WC-type ZrS (space group P-6m2), (11-20) surface by r2SCAN → surface formation energy 1.88 J/m2
TiPtCoAl (space group P4mm, no. 99) by LDA (VWN) → average DOS within approximately ±0.2 eV of the Fermi level 0.871 states/eV per atom, mean carrier speed at the Fermi energy 2.800 10⁵ m/s